DFT results

tetragonal CaAu2F8 (I422), absolute temperature 600 K by DFT (r2SCAN) -> third-order force as a percentage of the second-order force for classical thermal displacements 24, Γ_4ph as a percentage of Γ_total for heat-carrying phonons 21, percentage of lattice thermal conductivity from wave-like tunnelling 26
triclinic V3W(PO4)6 (P1) by r2SCAN+U -> effective electron mass at 17° to the [1−1−1] direction 20 m_e, effective electron mass at 16° to the [110] direction 22 m_e, electron mass 22° off the ab-plane normal 33 m_e
orthorhombic CaIrSn2 (Cmcm) by optB86b-vdW -> cell volume per atom 22.1 Å^3/atom
tetragonal AgMgAsO4 (I-4) by r2SCAN shifted to the HSE06 gap -> ordinary refractive index at 589 nm 1.70, refractive index along the c axis at 589 nm 1.69
hexagonal Ca3AuAl3Si2(10-11) slab (P-62m), Ca-terminated, with Al beneath by DFT (r2SCAN) -> E_vac − EF 2.79 eV
trigonal CaMgPd2Si2 (P-3m1) by PET-OMAD-S (machine-learned potential) -> cell volume per atom 17.8 Å^3/atom
orthorhombic ordered Ta1.5Nb1.5B2 (Amm2) by DFT (r2SCAN) -> calculated band gap Eg 0.00 eV
ScBiRu2O6 (C2/m) by MACE-MPA-0 (machine-learned potential) -> lowest zone-center optical phonon frequency (negative if imaginary) -286.4 cm-1
P63/mmc Pt2B(0001) on Pnma TiSi(110) by r2SCAN+rVV10 -> ideal work of separation 3.58 J/m2, minimum atom–atom distance between film and substrate 2.41 Å, contact potential difference 1.27 eV
orthorhombic MgRhGe (Pnma) by DFT (r2SCAN) -> unscreened free-carrier plasma energy ħω_p 4.31 eV, smallest principal value of unscreened ħω_p 3.34 eV, lowest plasmon frequency 17.71 eV, plasmonic quality factor −ε1/ε2 at 633 nm 0.27, solar absorptivity of the opaque material 44 %, fraction of daylight transmitted by a 10-nm-thick film 31 %
triclinic C6H11O5N (P1) by r2SCAN+rVV10 -> single-crystal elastic constant C45 0.3 GPa, single-crystal elastic constant C46 0.8 GPa, single-crystal elastic constant C56 -0.2 GPa
ScTi5Co6 (Immm) by DFT (r2SCAN) -> n(Sc 3d) per atom summed over filled states 2.1, centre of gravity of the occupied Sc 3d states with respect to the Fermi energy -2.33 eV, n(Ti 3d) per atom summed over filled states 2.9, centre of gravity of the occupied Ti 3d states with respect to the Fermi energy -2.32 eV, n(Co 3d) per atom summed over filled states 7.8, centre of gravity of the occupied Co 3d states with respect to the Fermi energy -2.55 eV
tetragonal Ti5Si2Bi (I4/mcm) by DFT (r2SCAN) -> unscreened free-carrier plasma energy ħω_p 2.39 eV, smallest principal value of unscreened ħω_p 2.17 eV, lowest plasmon frequency 18.11 eV, solar absorptivity of the opaque material 48 %, fraction of daylight transmitted by a 10-nm-thick film 28 %, width of the energy range where the principal components of Re ε differ in sign 0.00 eV
rock salt HgSe, initial symmetry I4/mmm by optB88-vdW -> N(E) within ~0.2 eV of EF 0.581 states/eV per atom, mean carrier speed at the Fermi energy 5.777 10⁵ m/s, relative energy (rocksalt phase = 0) 0.00 meV/atom
trigonal Ti2SiCrC4 (P3m1) by DFT (PBEsol) -> formation energy 0.05 eV atom⁻¹
CdBeSSe (P3m1) by optB86b-vdW -> formation energy -0.72 eV atom⁻¹
monoclinic C8H10 (P2_1/c), pressure: 3 GPa by HSE06+D3 -> effective mass of electrons 1.61 m_e
Pt3In7 (Im-3m) by HSE06 + spin-orbit coupling -> Seebeck coefficient S of the undoped material at 300 K 1 μV K⁻¹, Seebeck coefficient S of the undoped material at 600 K -3 μV K⁻¹, Seebeck coefficient S of the undoped material at 900 K -3 μV K⁻¹
monoclinic Mg8RhBi2 (C2/m) by DFT (r2SCAN) -> cell volume per atom 22.8 Å^3/atom
amorphous Al0.25Si0.125O0.625, point defect F_O, avg. over sites by hybrid DFT (HSE06) (remark: this method failed its lab check; a learned potential made the glass; HSE06 spreads holes too much in silica; the carrier often lies away from the defect) -> (0/+1) CTL above the VBM 4.76 eV, (0/+1) CTL below the CBM 0.98 eV
tetragonal AgCuInGaTe4 (I-4), point defect Vac_Ga, in the growth environment that most promotes this defect by r2SCAN+rVV10 with HSE06 band edges (remark: further charges may be stable) -> ΔHf (EF = E_VBM + Eg/2) 1.31 eV
Ba2YPuO6 (I4/m) by r2SCAN+U -> hull distance 0.0 meV/atom, density 7.18 g/cm3
orthorhombic FeRh2Ir2 (Immm) by DFT (r2SCAN) -> G-modulus 153 GPa, Young's modulus 390 GPa, Poisson's ratio σ 0.27, density 15.7 g/cm3, bulk modulus (K) 283 GPa, A^U 0.33
hexagonal Ti3V2Sn3(0001) slab (P6_3/mcm) by DFT (r2SCAN) -> surface energy γ 1.35 J/m2
stannite Cu2HgSiTe4 (I-42m), F on Te's site, in the growth that favours it most by r2SCAN+rVV10 with HSE06 band edges -> ΔHf (EF = E_VBM + Eg/2) 1.77 eV
stibiocolumbite (NbSbO4), point defect Te_Sb, in the growth environment that most promotes this defect by r2SCAN with HSE06 band edges -> ΔHf (EF = E_VBM + Eg/2) 0.10 eV
monoclinic RuIr2Co (Cm) by PET-OMat-S (machine-learned potential) -> cell volume per atom 13.5 Å^3/atom
CoGa2 (Cmcm) by vdW-DF -> N(E) within ~0.4 eV of EF 0.426 states/eV per atom
Ca3RhN3 (P63/m) by DFT (r2SCAN) -> electric field gradient (EFG) Vzz at nitrogen nuclei -5.25 ×10²¹ V/m², nitrogen electric field gradient (EFG) asymmetry parameter 0.34, modulus of the nitrogen nuclear quadrupole coupling e²Qq/h 2.59 MHz, highest N NQR frequency 2.16 MHz
Ba7CaCd2 (P1) by HISS -> cell volume per atom 53.3 Å^3/atom
tetragonal Ti2CrZn (P4/mmm), point defect Ta_Ti, sublattice concentration 1/16 by DFT (PBEsol) -> substitution energy 0.22 eV
YCu4P2 (P42/mnm) by DFT (r2SCAN) -> ε2 at 0.5 eV excluding the intraband (Drude) term 17, ε2 at 0.75 eV excluding the intraband (Drude) term 18, ε2 at 1 eV excluding the intraband (Drude) term 11, ε2 at 1.25 eV excluding the intraband (Drude) term 11, ε2 at 1.5 eV excluding the intraband (Drude) term 16, ε2 at 2 eV excluding the intraband (Drude) term 12